DFT results

crystal & space group & case & theory & result \\
\hline
CaLiMgN$_{3}$Si & C2/m & for T = 300 K & DFT (r2SCAN) & cutoff frequency for 50% of the phonon heat transport in 100 nm grains 129 cm^-1; cutoff frequency for 90% of the phonon heat transport in 100 nm grains 376 cm^-1 \\
CdTe$_{2}$Zn & Cm & CB electrons & r2SCAN with spin–orbit coupling & thermopower at 600 K for a doping level of 1e+18 cm⁻³ -303 uV/K; thermopower at 600 K for a doping level of 1e+19 cm⁻³ -132 uV/K; thermopower at 600 K for a doping level of 1e+20 cm⁻³ -55 uV/K \\